compound	symmetry	method	remark	result
RbLiMnI4	I-4	r2SCAN+U+rVV10	-	E_hull 57 meV per atom; theoretical density 3.79 g/cc; energy of formation including the spin-orbit interaction -1.176 eV per atom
WTi₂MgPb₄O₁₂	I4/mmm	r²SCAN	-	E_hull 26 meV per atom; cohesive energy (E_coh) 5.52 eV per atom; theoretical density 8.81 g/cc; energy of formation including the spin-orbit interaction -2.223 eV per atom
Ag₂SrNa₂Sb₂	R3̄m	r2SCAN+rVV10	-	E_hull 13 meV per atom; cohesive energy (E_coh) 2.90 eV per atom; theoretical density 5.39 g/cc; energy of formation including the spin-orbit interaction -0.599 eV per atom
V₂SrSiO₈	P3̄	r²SCAN	-	E_hull 50 meV per atom; cohesive energy (E_coh) 6.03 eV per atom; theoretical density 3.65 g/cc
C₁₈H₁₈O₅	C2	r2SCAN+rVV10	-	E_hull 228 meV per atom; cohesive energy (E_coh) 4.98 eV per atom; theoretical density 1.45 g/cc
Os₂TlKO₈	C2/m	r²SCAN	-	E_hull 80 meV per atom; cohesive energy (E_coh) 4.64 eV per atom; theoretical density 4.67 g/cc; energy of formation including the spin-orbit interaction -1.132 eV per atom
ThNaCsF₆	P3̄	r²SCAN	-	E_hull 0.0 meV per atom; cohesive energy (E_coh) 5.30 eV per atom; theoretical density 5.46 g/cc; energy of formation including the spin-orbit interaction -3.862 eV per atom
Dy₂PmK₃O₆	C2/m	r²SCAN	4f levels left out	E_hull 4 meV per atom; theoretical density 5.75 g/cc
NaPu(CO3)2	Pmc21	r²SCAN	-	E_hull 0.0 meV per atom; cohesive energy (E_coh) 5.85 eV per atom; theoretical density 5.55 g/cc; energy of formation including the spin-orbit interaction -2.181 eV per atom
Cs₃HIBr	P2₁/m	r2SCAN+rVV10	-	E_hull 42 meV per atom; cohesive energy (E_coh) 2.61 eV per atom; theoretical density 3.93 g/cc; energy of formation including the spin-orbit interaction -1.340 eV per atom
C₁₁H₁₄ClNO	P1̄	r2SCAN+rVV10	-	E_hull 166 meV per atom; cohesive energy (E_coh) 4.71 eV per atom; theoretical density 1.41 g/cc
Tl₂I₃O₉	P1̄	r²SCAN	-	E_hull 0.0 meV per atom; cohesive energy (E_coh) 2.88 eV per atom; theoretical density 6.29 g/cc; energy of formation including the spin-orbit interaction -0.451 eV per atom
CrCuO₂	C2/m	r2SCAN+U	-	E_hull 0.0 meV per atom; theoretical density 5.62 g/cc
PbLiRb₂I₅	Cmc2₁	r2SCAN+rVV10	-	E_hull 3 meV per atom; cohesive energy (E_coh) 2.84 eV per atom; theoretical density 4.63 g/cc; energy of formation including the spin-orbit interaction -1.285 eV per atom
C₁₀H₁₂O₃N₂	P1	r2SCAN+rVV10	-	E_hull 319 meV per atom; cohesive energy (E_coh) 4.71 eV per atom; theoretical density 1.31 g/cc
GaInZnTe₃S	P1	r2SCAN+rVV10	-	E_hull 39 meV per atom; cohesive energy (E_coh) 3.10 eV per atom; theoretical density 5.34 g/cc; energy of formation including the spin-orbit interaction -0.527 eV per atom
C9H10ClF2NPd	P-1	r2SCAN+rVV10	-	E_hull 256 meV per atom; cohesive energy (E_coh) 4.64 eV per atom; theoretical density 2.18 g/cc
SnTaV3O12	R3c	r²SCAN	-	E_hull 0.0 meV per atom; cohesive energy (E_coh) 6.01 eV per atom; theoretical density 3.72 g/cc; energy of formation including the spin-orbit interaction -2.514 eV per atom
Ba3Er2O5F2	I4/mmm	r²SCAN	4f levels left out	E_hull 8 meV per atom; theoretical density 6.76 g/cc
In₃BiSe₆	P2₁/m	r2SCAN+rVV10	-	E_hull 13 meV per atom; cohesive energy (E_coh) 3.27 eV per atom; theoretical density 6.38 g/cc; energy of formation including the spin-orbit interaction -0.575 eV per atom
CuYCaSeS₂	Cmcm	r²SCAN	-	E_hull 11 meV per atom; cohesive energy (E_coh) 4.92 eV per atom; theoretical density 4.24 g/cc
VScKCl₆	P3̄1c	r2SCAN+U+rVV10	-	E_hull 6 meV per atom; theoretical density 2.37 g/cc
C₅H₅AgN₂O₄	C2/c	r2SCAN+rVV10	-	E_hull 442 meV per atom; cohesive energy (E_coh) 4.63 eV per atom; theoretical density 2.60 g/cc
Mg(BC4N4)2·2H2O	I-42d	r2SCAN+rVV10	-	E_hull 460 meV per atom; cohesive energy (E_coh) 5.40 eV per atom; theoretical density 1.41 g/cc
C18H24N2O4Pd	P-1	r2SCAN+rVV10	-	E_hull 131 meV per atom; cohesive energy (E_coh) 4.75 eV per atom; theoretical density 1.70 g/cc
C₆H₁₄ClEuN₁₀O₇	P1̄	r2SCAN+rVV10	-	E_hull 187 meV per atom; cohesive energy (E_coh) 4.48 eV per atom; theoretical density 2.27 g/cc
UNa₂O₂Se₂	C2/m	r²SCAN	-	E_hull 32 meV per atom; cohesive energy (E_coh) 4.74 eV per atom; theoretical density 5.38 g/cc; energy of formation including the spin-orbit interaction -2.142 eV per atom
C₄H₁₄Cl₂N₂	P2₁/c	r2SCAN+rVV10	-	E_hull 64 meV per atom; cohesive energy (E_coh) 3.85 eV per atom; theoretical density 1.36 g/cc
K₃Bi₂P₃O₁₂	C2/c	r²SCAN	-	E_hull 0.0 meV per atom; cohesive energy (E_coh) 4.83 eV per atom; theoretical density 4.79 g/cc; energy of formation including the spin-orbit interaction -2.206 eV per atom
ZrSc₃Na₃S₈	R3̄m	r²SCAN	-	E_hull 0.0 meV per atom; cohesive energy (E_coh) 4.95 eV per atom; theoretical density 2.85 g/cc
C₂₄H₃₄Cl₄N₂O₄Ti	P1̄	r2SCAN+rVV10	-	E_hull 159 meV per atom; cohesive energy (E_coh) 4.63 eV per atom; theoretical density 1.50 g/cc
ZrDy₂Li₂S₆	C2/m	r²SCAN	4f levels left out	E_hull 17 meV per atom; theoretical density 4.34 g/cc